Calculated properties

| crystal | space group | theory | result |
|---|---|---|---|
| Ta4W2Mo3 | P-3m1 | SOGGA | volume of the conventional unit cell 146.0 Å³; number of formula units Z 1; volume per atom 16.23 Å³ |
| Cu | - | MS2 | cell volume 44.71 Å³; number of atoms in the cell 4 |
| TaW | Cmme | AM05 | cell volume V (Z = 4) 131.9 Å³; volume per atom 16.48 Å³ |
| Sr3PoSe2 | P-3m1 | r2SCAN+rVV10 | cell volume V 199.4 Å³; number of formula units Z 1; volume per atom 33.23 Å³ |
| Cd5S3SeTe | Imm2 | PET-OMAD-S (machine-learned potential) | volume of the conventional unit cell 542.8 Å³; number of formula units Z 2 |
| LaNi3 | R-3m | r²SCAN | volume of the unit cell (hexagonal axes) 540.7 Å³; number of formula units Z 9 |
| HgZnSi2P4 | I-4 | HSE | unit-cell volume (16 atoms) 321.0 Å³ |
| SnGeSi2O8 | Cmmm | PET-OMat-S (machine-learned potential) | unit cell volume (24 atoms) 229.0 Å³ |
| YBS3 | P21 | r2SCANh | volume of the conventional unit cell (Z = 2) 229.3 Å³ |
| alpha′-Ag3In | Pm-3m | r2SCAN-L | volume of the unit cell 75.32 Å³; number of atoms in the cell 4; volume per atom 18.83 Å³ |
| Ti2CoAl3 | R-3m | SevenNet-l3i5 (machine-learned potential) | cell volume V (hexagonal axes) 265.4 Å³; number of formula units Z 3 |
| Cd2Hg2STe3 | P3m1 | r2SCAN+D4+SOC | unit cell volume 258.6 Å³; number of formula units Z 1 |